DFT results

alpha-molybdenum disilicide (I4/mmm) | r2SCAN | vibrational free energy F_vib at T = 50 K 55 meV/atom | vibrational free energy F_vib at T = 100 K 54 meV/atom | vibrational free energy F_vib at T = 200 K 46 meV/atom | vibrational free energy F_vib at T = 298 K 31 meV/atom | vibrational free energy F_vib at T = 600 K -57 meV/atom | vibrational free energy F_vib at T = 1000 K -231 meV/atom
orthorhombic Cr2O8SnTe (Cmmm) | r²SCAN+U | vibrational free energy F_vib at T = 50 K 77 meV/atom | vibrational free energy F_vib at T = 100 K 77 meV/atom | vibrational free energy F_vib at T = 200 K 71 meV/atom | vibrational free energy F_vib at T = 298 K 58 meV/atom | vibrational free energy F_vib at T = 600 K -14 meV/atom | vibrational free energy F_vib at T = 1000 K -164 meV/atom